Calculated properties

r²SCAN gives CaPtSbO6 [P-31c] a G-modulus of 50.4 GPa, an elastic modulus of 132 GPa, a transverse contraction ratio of 0.30, a calculated density of 6.36 g/cm3, a K of 98.0 GPa and a universal anisotropy index A^U of 0.82. HSE06 predicts that Be on Ga's site next to C on As's site in zinc-blende GaAs [F-43m] (remark: shallow levels aren't counted) has an only thermodynamically stable charge state of -2 e.